Computed values

formula & symmetry & case & functional & formation energy [eV per atom] \\
\hline
La$_2$CuGe & #225 & - & MS2 & -0.46 \\
PdRuSi$_2$ & #99 & - & HSE06 & -0.60 \\
Y$_3$GaO$_6$ & #146 & - & PBEsol & -3.17 \\
CdZrSi2O7 & C2 & - & RPA@r²SCAN & -2.93 \\
CsAg$_7$Bi$_8$F$_{32}$ & #123 & non-spin-polarized & r²SCAN0 & -2.21 \\
KAgN$_2$S$_6$ & #160 & - & PBEsol & 0.30 \\
Ta$_4$Si & #2 & - & r2SCAN & -0.33 \\
CaScAl$_4$ & #216 & - & r2SCAN & -0.40 \\